Computed values

Q: What does MACE-MPA-0 (machine-learned potential) give for RuIrGe2 in P4/mmm (remark: without LO-TO splitting)?
A: The highest zone-center phonon frequency is 222 cm⁻¹.